Computed values

## Y3Pt3In2Sn (Amm2)
r2SCAN results
DOS at the Fermi level: 0.47 per eV per atom

## BaGeTeO6 (P-6c2), T = 600 K
r2SCAN results
lattice thermal conductivity κ_L of an individual 100 nm crystallite along the a axis: 4.4 W/m·K
b-axis lattice thermal conductivity of a single 100 nm grain: 4.4 W/m·K
c-axis κ_ph within one 100 nm crystallite: 2.1 W/m·K

## Pd4Si (Cmmm), (110) surface, ending in Pd over Pd and Si
r2SCAN results
vertical relaxation of surface palladium (negative towards the centre of the slab): -0.12 Å

## YVO4 (I41/amd), neutral V vacancy, V-rich
r2SCAN results
E_f: 13.72 eV

## Cmc21 Si2N2O(100) on P63mc InN(10-10)
r2SCAN+rVV10 results
d_min (film–substrate): 1.70 Å

## LaY5S6 (C2/m)
r2SCAN results
44 component of the elastic stiffness tensor in Voigt notation: 76.6 GPa
55 component of the elastic stiffness tensor in Voigt notation: 76.2 GPa
66 component of the elastic stiffness tensor in Voigt notation: 50.6 GPa
15 component of the elastic stiffness tensor in Voigt notation: -36.4 GPa
25 component of the elastic stiffness tensor in Voigt notation: 36.1 GPa
35 component of the elastic stiffness tensor in Voigt notation: -0.1 GPa

## V3MoMn2 (P4/mmm)
r2SCAN results
net magnetic moment μ: 0.00 μB/atom

## Zr2Ti2Co2In5 (P2/m)
r2SCAN results
46 component of the elastic stiffness tensor in Voigt notation: 2.9 GPa